At the HSE06 level, CrO$_{24}$P$_6$V$_3$ (R3) shows a computed direct gap E$_g$^dir of 1.93 eV.

According to r2SCAN+D4, HfLu$_4$S$_8$ (C2/m) has a computed direct gap E$_g$^dir of 1.92 eV.

At the HSE06 level, V2ICl5 (P1) shows a computed direct gap E$_g$^dir of 2.46 eV and a computed electronic band gap E$_g$ with SOC included of 2.31 eV.

According to HSE06, CaMgO$_2$ (Pmmn) has a computed direct gap E$_g$^dir of 5.95 eV and a computed electronic band gap E$_g$ with SOC included of 5.95 eV.

At the HSE06 level, MgO$_6$Ti$_3$ (R$\bar{3}$) shows a computed direct gap E$_g$^dir of 1.72 eV.

According to HSE06, VOF3 (Pm) has a computed direct gap E$_g$^dir of 4.78 eV and a computed electronic band gap E$_g$ with SOC included of 4.73 eV.

According to HSE06, Br$_2$O$_2$Rb$_2$ (P$\bar{3}$m1) has a computed direct gap E$_g$^dir of 3.25 eV.

According to HSE06, ordered ZrSe$_{1.5}$S$_{1.5}$ (Pm) has a computed direct gap E$_g$^dir of 1.58 eV.